Within r²SCAN, BaAg$_2$IrF$_8$ (barium silver iridium fluoride) (P2/m, no. 10) (remark: has imaginary modes; may be too low, without LO-TO splitting) is found to have a phonon cutoff frequency of 619 1/cm.

Sr$_4$RhNbO$_8$ (strontium rhodium niobium oxide) (Cmmm, no. 65) was studied in r²SCAN, where its phonon cutoff frequency equals 861 1/cm, its mean phonon frequency equals 302 1/cm, its Debye characteristic temperature from the first moment of the phonon spectrum equals 580 K, its maximum phonon gap equals 32 1/cm, its zero-point energy equals 56.2 meV per atom and its constant-volume specific heat (Cv, 298 K) equals 0.423 J/g·K.

Within r2SCAN+rVV10, Ag$_2$SrSiSe$_3$S (P1, no. 1) is found to have a phonon cutoff frequency of 519 1/cm, a zone-center wavenumber ν$_{LO}$ of the highest longitudinal mode of 519 1/cm, a mean phonon frequency of 158 1/cm, a Debye characteristic temperature from the first moment of the phonon spectrum of 303 K, a maximum phonon gap of 127 1/cm and a zero-point energy of 29.4 meV per atom.

Within r²SCAN, intermetallic ZrOs (Pm$\bar{3}$m, no. 221) is found to have a phonon cutoff frequency of 300 1/cm, a mean phonon frequency of 167 1/cm, a Debye characteristic temperature from the first moment of the phonon spectrum of 320 K, a maximum phonon gap of 0 1/cm, a zero-point energy of 31.0 meV per atom and a constant-volume specific heat (Cv, 298 K) of 0.167 J/g·K.

Experimentally, CaMgC2O6 (R-3) has a Debye temperature of 602.5 K (single crystal, 298 K, from elastic constants, Hill average from single-crystal elastic constants, ultrasonic pulse). dolomite (CaMgC$_2$O$_6$) was studied in r²SCAN, where its phonon cutoff frequency equals 1585 1/cm, its zone-center wavenumber ν$_{LO}$ of the highest longitudinal mode equals 1585 1/cm, its mean phonon frequency equals 572 1/cm, its Debye characteristic temperature from the first moment of the phonon spectrum equals 1096 K, its maximum phonon gap equals 322 1/cm and its zero-point energy equals 106.3 meV per atom.

Ni$_5$O$_6$ (nickel oxide) (C2/m, no. 12) was studied in r2SCAN+U, where its phonon cutoff frequency equals 611 1/cm, its zone-center wavenumber ν$_{LO}$ of the highest longitudinal mode equals 591 1/cm, its mean phonon frequency equals 355 1/cm, its Debye characteristic temperature from the first moment of the phonon spectrum equals 681 K, its maximum phonon gap equals 0 1/cm and its zero-point energy equals 66.0 meV per atom.